Calculated properties

| formula | space group | functional | result |
|---|---|---|---|
| orthorhombic Nb2ZnGa5 | No. 65 | DFT (LDA) | volume of the unit cell (Z = 2) 239.7 Å³ |
| C6H14P4O4Te2 | P-1 | rVV10 | volume of the unit cell (Z = 1) 408.1 Å³ |
| tetragonal Mn3Fe | No. 123 | DFT-r2SCAN | volume of the unit cell (4 atoms) 52.32 Å³ |
| Ac3NS3 | R3c | DFT-r2SCAN | volume of the unit cell (hexagonal axes, Z = 6) 1128 Å³ |
| hexagonal TaMo3C2N2 | No. 187 | r2SCAN+SOC | volume of the unit cell (8 atoms) 83.21 Å³ |
| Mo2WB6 | R-3m | PET-MAD-S 1.6 (machine-learned potential) | volume of the unit cell (hexagonal axes, 27 atoms) 238.1 Å³ |
| Zn4S3Se | Pm | PET-OMat-S (machine-learned potential) | volume of the unit cell (8 atoms) 168.3 Å³; volume per atom 21.04 Å³ |
| triclinic C18H20Cu2I2N2O4S2 | No. 2 | r2SCAN+rVV10 | volume of the unit cell (50 atoms) 536.0 Å³; volume per atom 10.72 Å³ |
| tetragonal SrTiO3 | No. 99 | DFT-PBEsol | volume of the unit cell (5 atoms) 59.01 Å³ |
| cubic V6PdPt | No. 200 | MACE-MPA-0 (machine-learned potential) | volume of the unit cell (8 atoms) 110.8 Å³; volume per atom 13.85 Å³ |
| monoclinic Sr2CdGeN | No. 11 | DFT-PBEsol | volume of the unit cell 242.4 Å³; number of atoms in the cell 10 |
| monoclinic AuGaZrO4 | No. 15 | DFT-r2SCAN | volume of the unit cell (Z = 12) 1144 Å³ |
| In3AlAs2P2 | Fmm2 | DFT-PBEsol | volume of the unit cell (32 atoms) 810.9 Å³; volume per atom 25.34 Å³ |
| monoclinic Ge2S3Se | No. 8 | rVV10 | volume of the unit cell 322.6 Å³; number of atoms in the cell 12 |
| trigonal HfZr2Se4S2 | No. 164 | r2SCAN+rVV10 | volume of the unit cell (Z = 1) 220.5 Å³ |
| orthorhombic Cd6SSe2Te3 | No. 25 | Stillinger-Weber (force field) | volume of the unit cell 362.3 Å³; number of formula units Z 1 |
| Zn6S5Se | P3m1 | DFT-PBE | volume of the unit cell 248.4 Å³; number of atoms in the cell 12 |
| tetragonal Y4ZrAl5 | No. 123 | DFT-PBEsol | volume of the unit cell 218.8 Å³; number of atoms in the cell 10; volume per atom 21.88 Å³ |
| monoclinic Cu2ZnGeSe2S2 | No. 5 | DFT-PBEsol | volume of the unit cell (Z = 2) 315.4 Å³ |
| orthorhombic SrNiPdGeSi | No. 28 | MACE-MPA-0 (machine-learned potential) | volume of the unit cell (Z = 4) 366.1 Å³ |
| BaFe2C2 | I4/mmm | DFT-PBEsol | volume of the unit cell 134.6 Å³; number of formula units Z 2 |
| trigonal Zn2STe | No. 156 | PET-OMAD-S (machine-learned potential) | volume of the unit cell (4 atoms) 93.99 Å³ |
| monoclinic PSI | No. 12 | rVV10 | volume of the unit cell (12 atoms) 320.5 Å³; volume per atom 26.71 Å³ |
| monoclinic Li2ThSnSe4 | No. 10 | r2SCAN+SOC | volume of the unit cell 200.5 Å³; number of atoms in the cell 8 |